Simulation summary

kesterite copper zinc tin sulfide by PET-OMAD-S (machine-learned potential) -> lowest optical phonon at the zone centre (negative if imaginary) 72.96 cm⁻¹
tetragonal NbNi2Si3 in P-4m2, at the lattice parameters of VNi2Si3 by SevenNet-l3i5 (machine-learned potential) -> lowest optical phonon at the zone centre (negative if imaginary) 144.9 cm⁻¹
KMn2Cl7 in Cmmm by DFT (PBEsol) (remark: not the ground state) -> lowest optical phonon at the zone centre (negative if imaginary) -88.71 cm⁻¹
tetragonal V3Mo5 in P4/mmm, under biaxial strain of -1.5% in the (001) plane, other dimensions fixed by SevenNet-0 (machine-learned potential) -> lowest optical phonon at the zone centre (negative if imaginary) 47.44 cm⁻¹